Calculated properties

crystal  symmetry  method  unit cell volume (hexagonal axes) [Å³]  number of formula units Z
Sc3Te4  R3m, No. 160  r²SCAN+rVV10  603.3  3